Q: What does r2SCAN meta-GGA give for Sc4NiRu2Sn (R-3m)?
A: The modulus of rigidity (G) is 44.5 GPa, the Young's modulus (Y) is 119 GPa, the Poisson's ratio ν is 0.34, the theoretical density is 6.61 g/cc, the inverse volume compressibility is 122 GPa and the elastic anisotropy index Aᵁ is 0.62.

Q: What does r2SCAN+rVV10 give for Fm-3m CaO (100) on top of P6_3/mmc InGaO3 (0001), fit 2?
A: The interfacial work of separation is 0.996 J m⁻², the closest atomic contact across the interface is 1.87 Å and the dipole potential step across the interface is -0.883 eV.

Task: estimate the r2SCAN meta-GGA result for C2Hf3Zr (Pm, monoclinic) (uniaxial strain ε = -2% along [010]).
Answer: maximum first-shell Zr–neighbour separation r_max 2.330 Å and average transverse strain 0.496 %

Q: What does HSE06 with r2SCAN's spin-orbit shift give for CdBr2/GaSe bilayer?
A: The calculated Eg(GaSe) is 2.98 eV and the calculated Eg(CdBr2) is 4.38 eV.